Calculated properties

MgO₅ (space group Pmm2, No. 25) was studied in DFT-r2SCAN, where its unit-cell volume (Z = 1) equals 78.60 Å³ and its volume per atom equals 13.10 Å³. Within DFT (LDA), TaSi₃C₂Ge₂ (space group P3m1, No. 156) is found to have a volume of the unit cell of 114.7 Å³ and a number of atoms in the cell of 8. Within DFT-r2SCAN, Ge₃Se₄ (space group C2/m, No. 12) is found to have a unit cell volume of 321.6 Å³ and a number of formula units Z of 2. Within DFT-HSE06, Al₂In₂As₃P (space group R3m, No. 160) is found to have a conventional cell volume (hexagonal axes) of 598.6 Å³ and a number of atoms in the cell of 24. InBi₂SbTe₃Se₃ (space group Cm, No. 8) was studied in PET-OMat-S+D3(BJ) (machine-learned potential), where its volume of the conventional unit cell (20 atoms) equals 593.5 Å³ and its volume per atom equals 29.67 Å³. Pt₃RhLa₂Si₄ (space group P4̄m2, No. 115) was studied in PET-OMAD-S (machine-learned potential), where its cell volume (10 atoms) equals 176.7 Å³. Within rVV10, SnGeSTe (space group Pm, No. 6) is found to have a unit cell volume (8 atoms) of 224.8 Å³ and a volume per atom of 28.10 Å³. elpasolite BiKRb₂F₆ was studied in DFT-HSE06, where its cell volume V equals 877.6 Å³ and its number of formula units Z equals 4. Within DFT-PBE, CoRuCu (space group I4mm) is found to have a cell volume of 73.49 Å³ and a number of formula units Z of 2. Within DFT-PBEsol, AuSe (space group C2/m, No. 12) is found to have a cell volume V (Z = 4) of 178.4 Å³. AgLaSrTe₃ (space group Cmcm, No. 63) was studied in r2SCAN+rVV10, where its cell volume equals 783.8 Å³, its number of formula units Z equals 4 and its volume per atom equals 32.66 Å³. Within DFT-r2SCAN, Ni₆Ge₂B (space group P6̄2m, No. 189) is found to have a unit cell volume of 95.76 Å³ and a number of formula units Z of 1.